## hexagonal Pt$_2$B (P6$_3$/mmc, hexagonal)
revPBE results
magnetic moment per atom: 0.0 μB/atom

## tetragonal indium sulfide
HSE results
magnetic moment per atom: 0.0 μB/atom

## rhombohedral KYTe$_2$ (R$\bar{3}$m, rhombohedral)
r2SCAN+rVV10 results
magnetic moment per atom: 0.0 μB/atom

## orthorhombic Hf$_2$CrN$_3$ (Immm, orthorhombic), -1.5% equibiaxial strain in (001)
AM05 results
magnetic moment per atom: 0.4 μB/atom

## rhombohedral Ag$_3$Mg$_2$SbO$_6$ (R$\bar{3}$c, rhombohedral)
r²SCAN results
magnetic moment per atom: 0.0 μB/atom

## cubic cerium monosulfide (Fm$\bar{3}$m, cubic)
optB86b-vdW results
magnetic moment per atom: 0.0 μB/atom

## rhombohedral nickel orthotellurate (R3, rhombohedral)
LAK results
remark: in its own antiferromagnetic order
magnetic moment per atom: 0.0 μB/atom

## orthorhombic Li$_5$MnF$_8$ (Cmmm, orthorhombic)
r2SCAN+U results
remark: the magnetic order is undecided
magnetic moment per atom: 0.3 μB/atom